Calculated properties

crystal	symmetry	method	unit cell volume [Å³]	number of formula units Z
monoclinic CaBa2GeTe4	P2/m, #10	PBEsol	279.2	1